DFT results

With DFT (r2SCAN), we obtain for LaNbRh₂Sb₂ (Pmn2₁) a computed energy band gap of 0.7 eV.
With r2SCAN+rVV10, we obtain for K₃LiU₂Te₆ (C2/m) a plasma frequency ωp of 0.38 eV, a r.m.s. Fermi speed of 1.09 ×10⁵ m/s, a bulk resistivity × electron mean free path of 406 ×10⁻¹⁶ Ω m², a lowest Drude plasma frequency of 0.05 eV, a maximum plasma frequency of 0.50 eV and a ρλ product along the best axis of 241 ×10⁻¹⁶ Ω m².
With r2SCAN+rVV10, we obtain for ThHSI (R3m) an in-plane electron effective mass m*ab of 1.2 m_0 and a me* along c of 29 m_0.
With r2SCAN+rVV10, we obtain for a-ZrO₂–Al₂O₃–Sc₂O₃ (70.1 mol% ZrO₂, 14.9 mol% Al₂O₃, 14.9 mol% Sc₂O₃) (remark: a learned potential made the glass) a density ρ of 4.78 g/cm³.
Calculations on Cs₄Au₆S₅ (P31m) (for T = 300 K) with r2SCAN+rVV10 yield a phonon frequency at which cumulative κ_lat reaches 50% of the total of 18 cm-1 and a phonon frequency at which cumulative κ_lat reaches 90% of the total of 40 cm-1.
With DFT (r2SCAN), we obtain for a crystalline Zr₃HfN₄ electrode on HfO₂, with 7 interfacial O atoms per nm² (remark: a learned potential made the glass; this method failed its lab check) an effective gate work function φm,eff of 4.655 eV.
Calculations on InAsO₄ (indium orthoarsenate) (I4₁/a) with DFT (r2SCAN) yield a mean atomic volume of 11 A^3/atom.
Calculations on Li₃Ce₂TiSe₆ (C2/m) with DFT (r2SCAN) yield an E_f of -1.7 eV atom⁻¹.